Q: What does PBEsol, harmonic give for TaBe2B2 in #139?
A: The PBEsol first phonon gap edge ratio (upper/lower, 1 if gapless) is 2.03, the PBEsol zero-point energy is 89.2 meV per atom and the harmonic lattice entropy at 298 K from PBEsol phonons is 63.5 J/(mol K).

Task: estimate the PBEsol, harmonic result for Tl2Cd3Te4 in #164 (element: Tl).
Answer: PBEsol first phonon gap edge ratio (upper/lower, 1 if gapless) 1.08, PBEsol zero-point energy 14.3 meV per atom, harmonic lattice entropy at 298 K from PBEsol phonons 488.7 J/(mol K), average Tl vibrational frequency (PBEsol) 41 1/cm, average force constant of the Tl atoms from DFT-PBEsol 24 N/m and single-axis r.m.s. vibration amplitude of thallium at 0 K calculated with the PBEsol functional 0.0489 angstrom

Task: estimate the PBEsol, harmonic result for CaPtAs in #194.
Answer: PBEsol first phonon gap edge ratio (upper/lower, 1 if gapless) 1.19, PBEsol zero-point energy 24.8 meV per atom, harmonic lattice entropy at 298 K from PBEsol phonons 120.6 J/(mol K) and harmonic Cv(298 K) from PBEsol 71.7 J/(mol K)

Task: estimate the PBEsol, harmonic result for Li2NiCoO4 in P2/m.
Answer: PBEsol first phonon gap edge ratio (upper/lower, 1 if gapless) 1, PBEsol zero-point energy 70.3 meV per atom, harmonic lattice entropy at 298 K from PBEsol phonons 122.4 J/(mol K) and harmonic Cv(298 K) from PBEsol 150.4 J/(mol K)

Q: What does PBEsol, harmonic give for CdBeSiO4 in #82?
A: The PBEsol first phonon gap edge ratio (upper/lower, 1 if gapless) is 1.16, the PBEsol zero-point energy is 89.5 meV per atom, the harmonic lattice entropy at 298 K from PBEsol phonons is 113.4 J/(mol K) and the harmonic Cv(298 K) from PBEsol is 112.7 J/(mol K).

Task: estimate the PBEsol, harmonic result for TiTaH4 in #123 (element: H).
Answer: PBEsol first phonon gap edge ratio (upper/lower, 1 if gapless) 3.71, PBEsol zero-point energy 171.1 meV per atom, harmonic lattice entropy at 298 K from PBEsol phonons 67.8 J/(mol K), average H vibrational frequency (PBEsol) 1289 1/cm, average force constant of the H atoms from DFT-PBEsol 99 N/m and single-axis r.m.s. vibration amplitude of hydrogen at 0 K calculated with the PBEsol functional 0.1164 angstrom

Task: estimate the PBEsol, harmonic result for La2CuAuGa4 in #38.
Answer: PBEsol first phonon gap edge ratio (upper/lower, 1 if gapless) 1.07, PBEsol zero-point energy 23.4 meV per atom, harmonic lattice entropy at 298 K from PBEsol phonons 324.8 J/(mol K) and harmonic Cv(298 K) from PBEsol 192.8 J/(mol K)

Task: estimate the PBEsol, harmonic result for SrRh2Cu3 in #191 (element: Sr).
Answer: PBEsol first phonon gap edge ratio (upper/lower, 1 if gapless) 1, PBEsol zero-point energy 28.9 meV per atom, harmonic lattice entropy at 298 K from PBEsol phonons 208.8 J/(mol K), harmonic Cv(298 K) from PBEsol 142.2 J/(mol K), average Sr vibrational frequency (PBEsol) 123 1/cm and single-axis r.m.s. vibration amplitude of strontium at 298 K calculated with the PBEsol functional 0.092 angstrom

Task: estimate the PBEsol, harmonic result for Cs2TlIrBr6 in Fm-3m (element: Cs).
Answer: PBEsol first phonon gap edge ratio (upper/lower, 1 if gapless) 1.11, PBEsol zero-point energy 15.8 meV per atom, harmonic lattice entropy at 298 K from PBEsol phonons 555 J/(mol K), average Cs vibrational frequency (PBEsol) 36 1/cm, average force constant of the Cs atoms from DFT-PBEsol 11 N/m and single-axis r.m.s. vibration amplitude of cesium at 0 K calculated with the PBEsol functional 0.0618 angstrom

Q: What does PBEsol, harmonic give for SnRuSe in #31 (element: Sn)?
A: The PBEsol first phonon gap edge ratio (upper/lower, 1 if gapless) is 1, the PBEsol zero-point energy is 32.9 meV per atom, the harmonic lattice entropy at 298 K from PBEsol phonons is 95.1 J/(mol K), the average Sn vibrational frequency (PBEsol) is 140 1/cm, the average force constant of the Sn atoms from DFT-PBEsol is 156 N/m and the single-axis r.m.s. vibration amplitude of tin at 0 K calculated with the PBEsol functional is 0.0344 angstrom.

Q: What does PBEsol, harmonic give for Fe4NiAl8 in #139?
A: The PBEsol first phonon gap edge ratio (upper/lower, 1 if gapless) is 1, the PBEsol zero-point energy is 52.3 meV per atom and the harmonic lattice entropy at 298 K from PBEsol phonons is 273 J/(mol K).

Task: estimate the PBEsol, harmonic result for RaBaHf2O6 in #225.
Answer: PBEsol first phonon gap edge ratio (upper/lower, 1 if gapless) 1.14, PBEsol zero-point energy 50.5 meV per atom and harmonic lattice entropy at 298 K from PBEsol phonons 267 J/(mol K)